Task: estimate the r²SCAN+SOC result for electrons as charge carriers in monoclinic ScNbO4 [No. 12].
Answer: S (300 K, doping 1e+18 cm⁻³) -515 uV/K, S (300 K, doping 1e+19 cm⁻³) -319 uV/K, S (300 K, doping 1e+20 cm⁻³) -140 uV/K and S (300 K, doping 1e+21 cm⁻³) -42 uV/K

Q: What does HSE06+SOC give for electrons as charge carriers in half-Heusler LiInSn?
A: The S (300 K, doping 1e+18 cm⁻³) is -39 uV/K, the S (300 K, doping 1e+19 cm⁻³) is -42 uV/K, the S (300 K, doping 1e+20 cm⁻³) is -46 uV/K and the S (300 K, doping 1e+21 cm⁻³) is -32 uV/K.